First-principles data

hexagonal SrRh6Ge3Si (P-6m2), Si_Rh^0 (5-fold site), simulation box of 33 atoms by HSE06 hybrid DFT -> electronic density of states near the Fermi level (within about 0.4 eV) 0.291 states/eV per atom
V3WAl2C2 (P3m1), Mn substituting for V (site 3 of 3), 1 in 12 by r2SCAN meta-GGA -> electronic density of states near the Fermi level (within about 0.4 eV) 0.532 states/eV per atom, degree of spin polarisation around E_F -1.95 %, largest atomic spin magnetic moment 2.757 μ_B
tetragonal FePd2Au (P4/mmm), up-up-down magnetic order by AM05 -> electronic density of states near the Fermi level (within about 0.4 eV) 0.821 states/eV per atom, degree of spin polarisation around E_F -12.73 %, largest atomic spin magnetic moment 3.098 μ_B, relative energy ΔE (FM start = 0) 87.58 meV per Fe atom
rhombohedral ordered SnSi0.5Ge0.5Se3 (R3) by vdW-DF3-opt1 -> electronic density of states near the Fermi level (within about 0.4 eV) 0.423 states/eV per atom, excess enthalpy over a mechanical mixture of R-3 SnGeSe3 and R-3 SnSiSe3 7.842 meV per atom
rhombohedral V2Ta3Nb2C7 (R3m), +0.8% uniaxial strain parallel to [0001] by r2SCAN meta-GGA -> electronic density of states near the Fermi level (within about 0.4 eV) 0.390 states/eV per atom, total energy per atom referenced to zero strain 0.953 meV per atom, uniaxial stress (tension positive) 3.697 GPa
hexagonal Zr6CoGa2 (P-62m), Ta_Zr (14-fold site), 8.33% Ta doping by HSE06 hybrid DFT -> electronic density of states near the Fermi level (within about 0.4 eV) 0.710 states/eV per atom
hexagonal PdAuAg6 (P-6m2) by HSE06 hybrid DFT -> electronic density of states near the Fermi level (within about 0.4 eV) 0.236 states/eV per atom
Yb2SnGe2 (P4/mbm), neutral Ge vacancy, 30-atom cell by r2SCAN meta-GGA (remark: doubtful: the average over energy may be far from the value at the Fermi level itself, and can even change the other way) -> electronic density of states near the Fermi level (within about 0.4 eV) 4.331 states/eV per atom
tetragonal CaMg2Pd9 (P4/mmm), Pb_Mg, 1/4 substitution by r2SCAN meta-GGA -> electronic density of states near the Fermi level (within about 0.4 eV) 0.752 states/eV per atom
Ru3Al2Ge (P2/m) by DFT (PBEsol) -> electronic density of states near the Fermi level (within about 0.4 eV) 0.576 states/eV per atom
orthorhombic Pb2HgSnS4 (Pmm2) by r2SCAN meta-GGA -> electronic density of states near the Fermi level (within about 0.4 eV) 0.133 states/eV per atom
tetragonal BaAu2SnSb (I-4m2), Sb_Sn^0, simulation box of 25 atoms by r2SCAN+SOC -> electronic density of states near the Fermi level (within about 0.4 eV) 0.382 states/eV per atom
trigonal Ti3WAl2C2 (P3m1), W_Al^0 (next to 6 Al and 6 Ti), simulation box of 32 atoms by mBEEF -> electronic density of states near the Fermi level (within about 0.4 eV) 0.464 states/eV per atom
hexagonal Pt3In2 (P63/mmc) by r2SCAN+rVV10 -> electronic density of states near the Fermi level (within about 0.4 eV) 0.216 states/eV per atom
Ti4O5 (I4/m), C substituting for O (5-fold site), 20% C by TPSS -> electronic density of states near the Fermi level (within about 0.4 eV) 0.339 states/eV per atom
monoclinic Ba2Mg4CoPt (C2/m), SL with (m, n) = (2, 2) by DFT (PBEsol) -> electronic density of states near the Fermi level (within about 0.4 eV) 0.787 states/eV per atom, degree of spin polarisation around E_F -15.82 %, largest atomic spin magnetic moment 0.452 μ_B
orthorhombic UMoB4 (Cmmm) by DFT (PBEsol) -> electronic density of states near the Fermi level (within about 0.4 eV) 0.816 states/eV per atom, largest atomic spin magnetic moment 0.001 μ_B, degree of spin polarisation around E_F 2.38 %
tetragonal Sr3Ru4Sn4 (I-42m) by GAM -> electronic density of states near the Fermi level (within about 0.4 eV) 0.710 states/eV per atom
tetragonal LaMn4Al8 (I4/mmm), Al_Mn^0, simulation box of 26 atoms by r2SCAN meta-GGA (remark: not the ground state) -> electronic density of states near the Fermi level (within about 0.4 eV) 0.476 states/eV per atom, degree of spin polarisation around E_F -34.63 %, net spin magnetic moment per cell 19.56 μ_B, largest atomic spin magnetic moment 3.137 μ_B
rocksalt TaC by M06-SX -> electronic density of states near the Fermi level (within about 0.4 eV) 0.224 states/eV per atom
Ta3B2 (P4/mbm), Ni substituting for Ta (6-fold site), 1 in 18 by HSE06 hybrid DFT -> electronic density of states near the Fermi level (within about 0.4 eV) 0.263 states/eV per atom
hexagonal RuB (P-6m2) by MS-PBEl -> electronic density of states near the Fermi level (within about 0.4 eV) 0.273 states/eV per atom
SrCaMg8Ge6 (I4/mmm) by revTPSS -> electronic density of states near the Fermi level (within about 0.4 eV) 0.204 states/eV per atom
monoclinic TiPt4Pd3Si8 (Pm), Co_Pt (site 3 of 4), 1/8 substitution by TM -> electronic density of states near the Fermi level (within about 0.4 eV) 0.396 states/eV per atom